Calculated properties

Na3PaHf2S6 (C2/m, no. 12) by r2SCAN meta-GGA → E above hull 62 meV atom⁻¹, cohesive energy 5.01 eV per atom, density of states at the Fermi energy 0.34 per eV per atom, Sommerfeld constant without mass enhancement 9.6 mJ/(mol K²), crystal density 5.74 g/cm³, DFT+SOC formation energy -1.668 eV per atom